Computed values

| Compound | Space group | Functional | Magnetic moment [μB per formula unit] |
|---|---|---|---|
| Heusler MnPd₂Ge | Fm3̄m, cubic | DFT-PBE | 4.14 |
| KFeMo₂O₈ | P3̄m1, trigonal | DFT (r2SCAN) | 0.00 |